| Compound | Symmetry | Functional | Result |
|---|---|---|---|
| hexagonal Ca3CuIn3Ge2 | No. 189 | r²SCAN | unit-cell volume 205.9 Å³; number of formula units Z 1; volume per atom 22.88 Å³ |
| trigonal NaYS2 | No. 164 | sX-LDA | cell volume 88.35 Å³; number of atoms in the cell 4; volume per atom 22.09 Å³ |